First-principles data

We ran r²SCAN on Sc6Ru2Al in Immm and found that its unscreened intraband plasma energy is 1.66 eV, its lowest plasmon energy is 12.62 eV, its plasmonic quality factor −ε_1/ε_2 at 633 nm is 0.11, its solar absorptivity of the opaque material is 41 %, its luminous transmittance T_lum for a 10 nm thin film is 23 % and its hyperbolic bandwidth is 0.00 eV.
When SrLaRh2N2 in P-4m2 is calculated with r²SCAN, the unscreened intraband plasma energy is 4.69 eV, the unscreened plasma energy (minimum over polarisation directions) is 1.00 eV, the lowest plasmon energy is 12.16 eV, the solar absorptivity of the opaque material is 47 %, the luminous transmittance T_lum for a 10 nm thin film is 36 % and the hyperbolic bandwidth is 0.25 eV.
When LaIrSn in P-62m is calculated with r²SCAN, the unscreened intraband plasma energy is 2.72 eV, the unscreened plasma energy (minimum over polarisation directions) is 2.62 eV, the lowest plasmon energy is 13.69 eV, the solar absorptivity of the opaque material is 50 %, the luminous transmittance T_lum for a 10 nm thin film is 24 % and the hyperbolic bandwidth is 0.00 eV.
When Ca2Zn2Al in C2/m is calculated with r²SCAN, the unscreened intraband plasma energy is 3.87 eV, the unscreened plasma energy (minimum over polarisation directions) is 2.83 eV, the lowest plasmon energy is 11.35 eV, the plasmonic quality factor −ε_1/ε_2 at 633 nm is 0.73, the solar absorptivity of the opaque material is 33 % and the luminous transmittance T_lum for a 10 nm thin film is 32 %.
When BaGa2Sn in Pnma is calculated with r²SCAN, the unscreened intraband plasma energy is 2.32 eV, the unscreened plasma energy (minimum over polarisation directions) is 1.64 eV, the lowest plasmon energy is 11.31 eV, the plasmonic quality factor −ε_1/ε_2 at 633 nm is 0.06, the solar absorptivity of the opaque material is 41 % and the luminous transmittance T_lum for a 10 nm thin film is 22 %.
We ran r²SCAN on Zr5Si3P in P63/mcm and found that its unscreened intraband plasma energy is 3.06 eV, its unscreened plasma energy (minimum over polarisation directions) is 2.63 eV, its lowest plasmon energy is 17.86 eV, its solar absorptivity of the opaque material is 47 %, its luminous transmittance T_lum for a 10 nm thin film is 21 % and its hyperbolic bandwidth is 0.00 eV.
When Sr2RhCu in Amm2 is calculated with r²SCAN, the unscreened intraband plasma energy is 2.30 eV, the unscreened plasma energy (minimum over polarisation directions) is 1.86 eV, the lowest plasmon energy is 6.06 eV, the plasmonic quality factor −ε_1/ε_2 at 633 nm is 0.04, the solar absorptivity of the opaque material is 50 % and the luminous transmittance T_lum for a 10 nm thin film is 37 %.
When SrY3 in P-6m2 is calculated with r²SCAN, the unscreened intraband plasma energy is 1.75 eV, the unscreened plasma energy (minimum over polarisation directions) is 1.25 eV, the lowest plasmon energy is 10.66 eV, the plasmonic quality factor −ε_1/ε_2 at 633 nm is 0.08, the solar absorptivity of the opaque material is 45 % and the luminous transmittance T_lum for a 10 nm thin film is 26 %.
When Ca2Al3 in Fdd2 is calculated with r²SCAN, the unscreened intraband plasma energy is 2.84 eV, the unscreened plasma energy (minimum over polarisation directions) is 2.16 eV, the lowest plasmon energy is 12.21 eV, the plasmonic quality factor −ε_1/ε_2 at 633 nm is 0.54, the solar absorptivity of the opaque material is 36 % and the luminous transmittance T_lum for a 10 nm thin film is 27 %.
When Ba2CuAu6Ge in R-3m is calculated with r²SCAN, the unscreened intraband plasma energy is 4.16 eV, the unscreened plasma energy (minimum over polarisation directions) is 3.28 eV, the lowest plasmon energy is 9.54 eV, the plasmonic quality factor −ε_1/ε_2 at 633 nm is 0.26, the solar absorptivity of the opaque material is 42 % and the luminous transmittance T_lum for a 10 nm thin film is 34 %.
We ran r²SCAN on La3Mg4In4 in Immm and found that its unscreened intraband plasma energy is 2.41 eV, its unscreened plasma energy (minimum over polarisation directions) is 1.72 eV, its lowest plasmon energy is 11.56 eV, its plasmonic quality factor −ε_1/ε_2 at 633 nm is 0.05, its solar absorptivity of the opaque material is 43 % and its luminous transmittance T_lum for a 10 nm thin film is 18 %.
We ran r²SCAN on MoCo8 in I4/mmm and found that its unscreened intraband plasma energy is 4.38 eV, its unscreened plasma energy (minimum over polarisation directions) is 3.92 eV, its lowest plasmon energy is 12.44 eV, its plasmonic quality factor −ε_1/ε_2 at 633 nm is 0.10, its solar absorptivity of the opaque material is 35 % and its luminous transmittance T_lum for a 10 nm thin film is 14 %.
We ran r²SCAN on C54 TiGe2 in Fddd and found that its unscreened intraband plasma energy is 5.03 eV, its unscreened plasma energy (minimum over polarisation directions) is 4.91 eV, its lowest plasmon energy is 18.36 eV, its solar absorptivity of the opaque material is 43 %, its luminous transmittance T_lum for a 10 nm thin film is 20 % and its hyperbolic bandwidth is 0.00 eV.
We ran r²SCAN on Sc4InSiN2 in P-6m2 and found that its unscreened intraband plasma energy is 3.93 eV, its unscreened plasma energy (minimum over polarisation directions) is 1.21 eV, its lowest plasmon energy is 13.37 eV, its plasmonic quality factor −ε_1/ε_2 at 633 nm is 0.12 and its solar absorptivity of the opaque material is 45 %.
When Y2Ni4CuGa3 in P-4m2 is calculated with r²SCAN, the unscreened intraband plasma energy is 4.28 eV, the unscreened plasma energy (minimum over polarisation directions) is 3.42 eV, the lowest plasmon energy is 14.37 eV, the plasmonic quality factor −ε_1/ε_2 at 633 nm is 0.36, the solar absorptivity of the opaque material is 35 % and the luminous transmittance T_lum for a 10 nm thin film is 28 %.
We ran r²SCAN on Zr2Cd in I4/mmm and found that its unscreened intraband plasma energy is 4.15 eV, its unscreened plasma energy (minimum over polarisation directions) is 3.89 eV, its lowest plasmon energy is 13.39 eV, its plasmonic quality factor −ε_1/ε_2 at 633 nm is 0.14, its solar absorptivity of the opaque material is 40 % and its luminous transmittance T_lum for a 10 nm thin film is 23 %.